Computed values

| formula | symmetry | method | remark | result |
|---|---|---|---|---|
| intermetallic MgCo₆Ga₆ | P6/mmm, no. 191 | SCAN | doubtful; another spin order may be lower | net magnetic moment per formula unit 8.41 μB |
| intermetallic Ti₂MoAu | Fm-3m, no. 225 | r²SCAN | - | net magnetic moment 0.00 μB per formula unit |